{"compound": "TbOsB2", "space_group": "Pnma, orthorhombic", "method": "r2SCAN meta-GGA", "V/N [Å3/atom]": 12}